{"compound": "Ta3O4N", "space_group": "P3c1, no. 158", "method": "r2SCAN", "unit cell volume (Z = 6) [Å³]": 569.8}
{"compound": "La2S2HF", "space_group": "P-6m2, no. 187", "method": "PBEsol", "cell volume [Å³]": 109.1, "number of atoms in the cell": 6, "volume per atom [Å³]": 18.18}
{"compound": "Fe8Zn5B4", "space_group": "Cmmm, no. 65", "method": "PBE", "unit cell volume (34 atoms) [Å³]": 355.0}
{"compound": "cubic TiS2", "space_group": "Fd-3m", "method": "PBE+D3(BJ)", "unit cell volume [Å³]": 884.9, "number of formula units Z": 16}
{"compound": "cubic lead titanate", "space_group": "Pm-3m, no. 221", "method": "PBEsol", "cell volume (5 atoms) [Å³]": 60.30, "volume per atom [Å³]": 12.06}
{"compound": "CsTaTe3", "space_group": "P6_3/mmc, no. 194", "method": "PBEsol", "unit cell volume (10 atoms) [Å³]": 341.6}
{"compound": "Li2ClF", "space_group": "P4/nmm", "method": "r2SCAN", "unit cell volume (8 atoms) [Å³]": 101.7}
{"compound": "Ti2Mo2CN", "space_group": "Imm2, no. 44", "method": "SevenNet-0 (machine-learned potential)", "volume of the conventional unit cell [Å³]": 152.1, "number of atoms in the cell": 12, "volume per atom [Å³]": 12.68}
{"compound": "2H-barium nickelate", "space_group": "P6_3/mmc, no. 194", "method": "r2SCAN", "volume of the unit cell (10 atoms) [Å³]": 132.2, "volume per atom [Å³]": 13.22}
{"compound": "HfAu2", "space_group": "I4/mmm, no. 139", "method": "HSE06", "cell volume V (Z = 2) [Å³]": 110.3}
{"compound": "Ag2HgSiSe2Te2", "space_group": "Aem2", "method": "PBEsol", "cell volume [Å³]": 892.4, "number of atoms in the cell": 32, "volume per atom [Å³]": 27.89}
{"compound": "ScMgPt2", "space_group": "Fm-3m, no. 225", "method": "r2SCAN", "volume of the conventional unit cell [Å³]": 266.4, "number of formula units Z": 4}
{"compound": "LiGeSe2", "space_group": "C2/m, no. 12", "method": "r2SCAN", "conventional cell volume [Å³]": 400.5, "number of formula units Z": 4, "volume per atom [Å³]": 25.03}
{"compound": "Nb5VRh2", "space_group": "P-4m2, no. 115", "method": "r2SCAN", "unit cell volume (Z = 1) [Å³]": 131.9, "volume per atom [Å³]": 16.49}
{"compound": "alpha-lead(II) oxide", "method": "LDA", "cell volume (Z = 2) [Å³]": 75.17, "volume per atom [Å³]": 18.79}
{"compound": "ZnBeO2", "space_group": "Pmc2_1, no. 26", "method": "r2SCAN+rVV10", "unit cell volume [Å³]": 72.00, "number of atoms in the cell": 8, "volume per atom [Å³]": 9.000}
{"compound": "PtPdHg2", "space_group": "C2/m, no. 12", "method": "PBE", "volume of the conventional unit cell (Z = 2) [Å³]": 149.7, "volume per atom [Å³]": 18.71}
{"compound": "Ca2BiTaO6", "space_group": "P4/mmm, no. 123", "method": "SevenNet-0 (machine-learned potential)", "unit cell volume (Z = 1) [Å³]": 150.6, "volume per atom [Å³]": 15.06}
{"compound": "Fe3IrPd2", "space_group": "P4/mmm, no. 123", "method": "r2SCAN", "volume of the conventional unit cell (Z = 1) [Å³]": 81.84}
{"compound": "HgAu7TcSb7F48", "space_group": "P-1", "method": "r2SCAN+rVV10", "conventional cell volume [Å³]": 947.8, "number of atoms in the cell": 64}
{"compound": "PaSc2", "space_group": "R-3m, no. 166", "method": "r2SCAN", "unit cell volume (hexagonal axes, 9 atoms) [Å³]": 219.6}
{"compound": "IrCo2NiGe2", "space_group": "P-4m2", "method": "SevenNet-l3i5 (machine-learned potential)", "unit-cell volume (6 atoms) [Å³]": 79.27}
{"compound": "Li4NiN2", "space_group": "Cm, no. 8", "method": "r2SCAN", "cell volume [Å³]": 160.0, "number of formula units Z": 2}
{"compound": "BaCu3Se3", "space_group": "Cmcm, no. 63", "method": "r2SCAN", "unit cell volume [Å³]": 617.1, "number of formula units Z": 4}
{"compound": "Y2Co5P2", "space_group": "P4/mmm, no. 123", "method": "r2SCAN", "remark": "doubtful", "unit cell volume [Å³]": 125.4, "number of atoms in the cell": 9}
{"compound": "Si2CGe", "space_group": "P-4m2, no. 115", "method": "PET-OMat-S (machine-learned potential)", "volume of the unit cell [Å³]": 61.41, "number of formula units Z": 1}
{"compound": "Cs2VS3", "space_group": "Cmcm", "method": "r2SCAN+rVV10", "unit cell volume (Z = 4) [Å³]": 716.9}
{"compound": "LaMgAsI2", "space_group": "P2/m, no. 10", "method": "r2SCAN+rVV10", "unit-cell volume (Z = 2) [Å³]": 336.6}
{"compound": "fcc tin", "method": "PBEsol", "volume of the unit cell (4 atoms) [Å³]": 106.0, "volume per atom [Å³]": 26.50}
{"compound": "MnCl2F", "space_group": "C2/m, no. 12", "method": "r2SCAN+U", "unit-cell volume (8 atoms) [Å³]": 164.2}
{"compound": "Mg2Ta2O5", "space_group": "C2/m, no. 12", "method": "r2SCAN", "volume of the unit cell (72 atoms) [Å³]": 794.9, "volume per atom [Å³]": 11.04}
{"compound": "C20H31N8O11V3Zn2", "space_group": "P1", "method": "r2SCAN+rVV10", "volume of the conventional unit cell [Å³]": 706.5, "number of formula units Z": 1}